Computed values

Within r2SCAN+U, triclinic ZnV₂O₄ (P1) is found to have a hole mass (at 6° from the normal to the bc plane) of 5.7 m_e and a hole mass (at 6° from b) of 15 m_e.

Within r2SCAN+U, monoclinic MnScThO₅ (Pc) is found to have a largest atomic moment of 3.35 μB, a magnetisation of 0.00 T and a lead of parallel spins over the best other order of -3 meV per magnetic atom.

Within r2SCAN meta-GGA, trigonal InGa₅Sb₆ (P3m1) (biaxial ε∥ = -1%, (10-10) plane) is found to have a lowest optical phonon at the zone centre (negative if imaginary) of 26.93 cm⁻¹.

Within r2SCAN meta-GGA, monoclinic NiPt₃Si₄ (P2₁/m) is found to have a rms displacement along one axis at 0 K (Ni) of 0.043 Å, a rms displacement along one axis at 0 K (Pt) of 0.030 Å and a rms displacement along one axis at 0 K (Si) of 0.048 Å.

Within r2SCAN+rVV10, Se-In glass (9 at.% In, balance Se) (remark: a learned potential made the glass) is found to have a density of 4.49 g/cm³.

Interstitial Si (Siᵢ) in monoclinic SnSiSe₃ (P2₁/c) (optimal growth conditions for forming the defect) was studied in r2SCAN+rVV10 with HSE06 band edges (remark: further charges may be stable), where its formation energy with Fermi level in mid gap equals 1.89 eV.

Within r2SCAN+rVV10, a (116)-oriented tetragonal AgIn₂AsS₂ surface (I-4m2) (terminated by AgIn₂AsS₂ over AgIn₂AsS₂) is found to have a tensile surface stress averaged over directions of 0.4 N/m.

scheelite-type barium tungstate was studied in r2SCANh, where its formation energy equals -2.9 eV per atom. In experiments on it, the formation enthalpy is -407.7 kcal/mol (298 K).

Within r2SCAN with HSE06 band edges, interstitial Si in Si5O(PO4)6 (R-3) (in the growth that favours it most) is found to have a formation energy with Fermi level at valence band top (charge +4) of -2.40 eV, a formation energy with Fermi level at valence band top (charge +2) of -1.48 eV, a formation energy with Fermi level at valence band top (charge +1) of 2.82 eV, a formation energy with Fermi level at valence band top (charge 0) of 6.48 eV, a formation energy with Fermi level at valence band top (charge -1) of 12.47 eV and a formation energy with Fermi level at valence band top (charge -2) of 19.16 eV.

Mg2Ir (Cmcm) was studied in r2SCAN meta-GGA, where its colour CIELAB (L*) equals 79, its colour CIELAB (a*) equals -1, its colour CIELAB (b*) equals 8 and its colour CIELAB (C*) equals 8.

Within r2SCAN meta-GGA, a Ge-for-Ga substitution (GeGa) in tetragonal Cu₂InGaSe₄ (I-42m) (1 out of 4) is found to have a lattice constant a of 5.740 Å, a lattice constant c of 11.36 Å, a mean distance from the doped site to its 4 nearest neighbours of 2.542 Å and a change in volume per atom of 1.057 %.

triclinic Sr₄PdIr₂O₉ (P1) was studied in HSE06 hybrid DFT, where its theoretical band gap equals 1.6 eV.

Within r2SCAN meta-GGA, monoclinic BaNb(PO₄)₂ (C2/m) is found to have a Neel temperature of 4.6 K, a mean field temperature of 43 K, a Curie Weiss temperature of -42 K, a magnon bandwidth of 22 meV and a fastest magnon speed of 18 km/s.

Within r2SCAN + SOC, p-type carriers in trigonal SrAl₂Si₂ (P-3m1) (remark: The undoped crystal's own electrons and holes change the coefficient by 10 μV/K or more up to 10²⁰ per cm³ at 300 K, up to 10²⁰ at 600 K and up to 10²¹ at 900 K, and the second set's often at heavier doping and lower temperature too. Those values, of which some even have their sign reversed, hang on the overlap, and on giving electrons and holes the same relaxation time. r2SCAN can close a real gap. HSE06 gives these bands no gap) is found to have a highest power factor over relaxation time (300 K) of 6.3 ×10¹⁰ W/(m K² s), a highest power factor over relaxation time (600 K) of 18 ×10¹⁰ W/(m K² s) and a highest power factor over relaxation time (900 K) of 25 ×10¹⁰ W/(m K² s).

Within r2SCAN+rVV10, monoclinic La₃AsS₅Br₂ (Cc) is found to have a formation energy of -2.0 eV per atom.

CaY2Ge4O12 (Cmme) was studied in r2SCAN meta-GGA, where its theoretical band gap equals 4.1 eV.

hexagonal Cm₆NiSb₂ (P-62m) was studied in r2SCAN meta-GGA, where its theoretical band gap equals 0.0 eV.

N-type conduction in orthorhombic molybdenum trioxide (Cmcm) was studied in r2SCAN + SOC (remark: The undoped crystal's own electrons and holes change the coefficient by 10 μV/K or more up to 10¹⁹ per cm³ at 600 K and up to 10²⁰ at 900 K, and the second set's often at heavier doping and lower temperature too. Those values hang on the gap, and on giving electrons and holes the same relaxation time. r2SCAN usually makes a gap too narrow. HSE06 gives these bands a gap of 1.10 eV), where its Seebeck coefficient at 900 K (doping 1e+18 per cm³) equals -175 μV/K, its Seebeck coefficient at 900 K (doping 1e+19 per cm³) equals -189 μV/K, its Seebeck coefficient at 900 K (doping 1e+20 per cm³) equals -186 μV/K and its Seebeck coefficient at 900 K (doping 1e+21 per cm³) equals -53 μV/K.

Within r2SCAN meta-GGA, LaHfSn3 (P63/mmc) is found to have a states at Fermi level with spin-orbit coupling of 0.25 per eV per atom.

Within r2SCAN with HSE06 band edges, a missing H atom (VH) in orthorhombic Li₂(OH)I (Pnma) is found to have a zero phonon line (electron capture at charge 0) of 3.13 eV, a relaxation energy (electron capture at charge 0) of 1.01 eV, a mean phonon energy (electron capture at charge 0) of 58 meV, a classical barrier to nonradiative capture (electron capture at charge 0) of 1.12 eV, an emission peak if radiative (electron capture at charge 0) of 2.12 eV and an emission width at 300 K (electron capture at charge 0) of 0.63 eV.

cubic MnNiPtIn (F-43m) was studied in r2SCAN meta-GGA (remark: elastically unstable), where its density equals 11.6 g/cm³.

orthorhombic NbRhPt₄ (Cmmm) was studied in r2SCAN meta-GGA, where its plasma frequency equals 4.60 eV, its rms Fermi velocity equals 3.85 ×10⁵ m/s, its resistivity times mean free path equals 10.2 ×10⁻¹⁶ Ω m², its lowest plasma frequency equals 3.58 eV, its highest plasma frequency equals 5.04 eV and its resistivity times mean free path along best axis equals 8.61 ×10⁻¹⁶ Ω m².

hexagonal Zr₂VMn₃ (P6₃/mmc) was studied in r2SCAN meta-GGA, where its interband ε2 (0.5 eV) equals 80, its interband ε2 (0.75 eV) equals 41, its interband ε2 (1 eV) equals 32, its interband ε2 (1.25 eV) equals 31, its interband ε2 (1.5 eV) equals 26 and its interband ε2 (2 eV) equals 24.

Within r2SCAN+rVV10, Cs2ZnP2Se6 (P-1) is found to have an elastic constant (C45) of 3.3 GPa, an elastic constant (C46) of 0.5 GPa and an elastic constant (C56) of 2.1 GPa.

Within r2SCAN+rVV10, aluminum titanium hafnium oxide glass (Ti/(Al+Ti+Hf) = 0.3, Hf/(Al+Ti+Hf) = 0.25) (remark: a learned potential made the glass) is found to have a density of 5.241 g/cm³, a Young's modulus of 145.008 GPa, a mean coordination of the cations of 5.360, a mean bond length of 1.942 Å and a formation energy of -3.372 eV/atom.

orthorhombic PdPtZn (Cmcm) was studied in r2SCAN meta-GGA, where its field gradient Vzz (Pd) equals 2.05 ×10²¹ V/m², its field gradient's asymmetry (Pd) equals 0.17, its quadrupole coupling size (Pd) equals 32.6 MHz, its highest NQR line (Pd) equals 9.74 MHz, its field gradient Vzz (Zn) equals -1.61 ×10²¹ V/m² and its field gradient's asymmetry (Zn) equals 0.01.

P-type carriers in tetragonal MgP₂ (P4₃2₁2) was studied in HSE06 + SOC, where its Seebeck coefficient at 600 K (doping 1e+18 per cm³) equals 735 μV/K, its Seebeck coefficient at 600 K (doping 1e+19 per cm³) equals 536 μV/K, its Seebeck coefficient at 600 K (doping 1e+20 per cm³) equals 339 μV/K and its Seebeck coefficient at 600 K (doping 1e+21 per cm³) equals 151 μV/K.

trigonal ScGaAl₂N₄ (P3m1) (ε_[0001] = -0.5%, uniaxial) was studied in r2SCAN meta-GGA, where its lowest optical phonon at the zone centre (negative if imaginary) equals 118.0 cm⁻¹, its mean lattice thermal conductivity at 300 K equals 72.96 W/(m K), its lattice thermal conductivity across the c axis at 300 K equals 92.72 W/(m K), its lattice thermal conductivity along the c axis at 300 K equals 33.45 W/(m K) and its mean lattice thermal conductivity at 300 K with a single isotope of each element equals 74.60 W/(m K).

tetragonal SrNiPtSn₂ (P4/nmm) was studied in vdW-DF-C09, where its density of states within about 0.2 eV of the Fermi level equals 0.572 states/eV per atom.

monoclinic Tl₃TmY₂S₆ (C2/m) was studied in r2SCAN+rVV10, where its hole mass (normal to the ab plane) equals 0.20 m_e, its hole mass (along b) equals 0.62 m_e and its hole mass (along a) equals 0.62 m_e.

Within HSE03, cubic Si₃Ge (Fm-3m) is found to have a theoretical band gap of 0.0 eV.

rhombohedral SnGeIn₂S₅ (R3m) was studied in optB88-vdW, where its density of states within about 0.2 eV of the Fermi level equals 0.220 states/eV per atom.